Compound  Symmetry  Method  Result
tetragonal K2ZnSnO4  I-4  r2SCAN  basal-plane hole effective mass 2.9 mₑ; hole effective mass along c 1.2 mₑ
CsNaGa2Cl8  R-3  r2SCAN+rVV10  basal-plane hole effective mass 11 mₑ; hole effective mass along c 18 mₑ
triclinic C20H22N2O  P1  r2SCAN+rVV10  hole mass 20° off the (010) normal 3.2 mₑ; hole effective mass mh* at 19° from [100] 4.7 mₑ
monoclinic Cs2CeNp2Se6  C2/m  r2SCAN+rVV10  hole mass along the a-axis 9.3 mₑ; hole effective mass along [010] 20 mₑ
orthorhombic BeBrCl  Ima2  r2SCAN+rVV10  hole mass along the a-axis 3.4 mₑ; hole effective mass along c 4.1 mₑ; hole effective mass along [010] 18 mₑ
BSe  R3m  r2SCAN+rVV10  basal-plane hole effective mass 1.8 mₑ; hole effective mass along c 0.26 mₑ
tetragonal NaNiPS4  I4/mcm  r2SCAN  basal-plane hole effective mass 3.5 mₑ; hole effective mass along c 1.8 mₑ
triclinic Lu3TaO7  P-1  r2SCAN  hole mass mh at 19° off the b-axis 1.2 mₑ; valence-band hole effective mass at an angle of 5° to c 4.4 mₑ; hole effective mass at 15° from the normal to the bc plane 9.3 mₑ
trigonal KNaThBr6  P-31c  r2SCAN+rVV10  basal-plane hole effective mass 22 mₑ; hole effective mass along c 4.7 mₑ
monoclinic CaYAuTe3  P21/m  r2SCAN+rVV10  hole effective mass along [010] 0.13 mₑ; hole effective mass at 3° from the normal to the bc plane 0.98 mₑ; valence-band hole effective mass at an angle of 3° to c 2.8 mₑ
monoclinic C7H10O4S2  Cc  r2SCAN+rVV10  hole effective mass at 2° from the normal to the ab plane 13 mₑ; hole effective mass along [010] 14 mₑ
CaIn2O4  Pnma  r2SCAN  hole effective mass along c 3.0 mₑ; hole effective mass along [010] 4.4 mₑ; hole mass along the a-axis 9.2 mₑ